Computed values

formula & space group & case & method & remark & work function [eV] \\
\hline
CuAu2Ta & P4mm & (110) slab, 4.1 Å thick layer & MS-PBEl & doubtful & 4.4 \\